Calculated properties

Formula	Symmetry	Functional	Result
BiSb7Te12	#12	r²SCAN	unit cell volume (80 atoms) 2758 Å³
LaRePO	#129	r²SCAN	unit cell volume (8 atoms) 141.4 Å³
Y3CBi	#194	SevenNet-l3i5 (machine-learned potential)	unit cell volume (10 atoms) 251.4 Å³
VPt	#123	r²SCAN+D3(BJ)-ATM	unit cell volume 27.84 Å³; number of formula units Z 1
TlMnSbSe3	#11	r²SCAN+rVV10	unit cell volume 343.4 Å³; number of formula units Z 2; volume per atom 28.62 Å³
ordered PtSe1.5S0.5	#10	HSE06+D3	unit cell volume (12 atoms) 251.9 Å³; volume per atom 20.99 Å³
MoAl	#65	MACE-MPA-0 (machine-learned potential)	unit cell volume (4 atoms) 61.14 Å³
CuAl2Cr3S8	#160	r²SCAN	unit cell volume (hexagonal axes) 735.8 Å³; number of formula units Z 3; volume per atom 17.52 Å³
lead bromoiodide	#166	r²SCAN+rVV10	unit cell volume (hexagonal axes, Z = 6) 697.0 Å³
FeGeOTe	#57	r²SCAN+rVV10	unit cell volume 294.1 Å³; number of formula units Z 4
ZrCoZn2	#59	r²SCAN	unit cell volume (8 atoms) 121.8 Å³; volume per atom 15.23 Å³
ScCu5	#216	HSE06	unit cell volume 329.2 Å³; number of formula units Z 4
B1 caesium bromide	-	revPBE	unit cell volume (Z = 4) 402.9 Å³
Hg2PtI6	#2	r²SCAN+rVV10	unit cell volume (Z = 1) 333.9 Å³; volume per atom 37.10 Å³
ZnCu2O3	#65	PBEsol	unit cell volume 122.9 Å³; number of atoms in the cell 12
Ra2Pt2Cu	#71	PBEsol	unit cell volume (10 atoms) 254.0 Å³